{"formula": "BaY₂(O₂)F₆", "sg": "C2/m", "case": "(1 1 0) facet", "xc": "r²SCAN+rVV10", "surface energy [J/m²]": 0.61}
{"formula": "rhombohedral lanthanum nickel manganite", "sg": "R-3", "case": "(11-20) facet, outermost layer O, subsurface O and O", "xc": "r²SCAN+U", "surface energy [J/m²]": 1.36}
{"formula": "Zr3TiN4", "sg": "I4/mmm", "case": "(100) surface, 4.5 Å film", "xc": "optB88-vdW", "remark": "doubtful: it includes the strain energy of another functional's geometry", "surface energy [J/m²]": 1.70}
{"formula": "arsenopyrite (iron arsenic sulfide)", "case": "(0 1 0) facet, NM calculation", "xc": "r²SCAN", "surface energy [J/m²]": 1.29}
{"formula": "Sc₅Pd₄Si₆", "sg": "Immm", "case": "(0 1 2) facet", "xc": "r²SCAN+rVV10", "surface energy [J/m²]": 1.83}
{"formula": "W₂GeSi₃", "sg": "Immm", "case": "(0 1 0) facet, t_film = 4.0 Å", "xc": "r²SCAN", "surface energy [J/m²]": 2.26}
{"formula": "Hf₂ZrTiN₂", "sg": "Amm2", "case": "(0 1 0) facet, t_film = 3.7 Å", "xc": "MACE-MPA-0 (machine-learned potential)", "surface energy [J/m²]": 2.07}
{"formula": "La₄SbO₄I", "sg": "P2/m", "case": "(1 0 1) facet", "xc": "r²SCAN+D4", "surface energy [J/m²]": 0.68}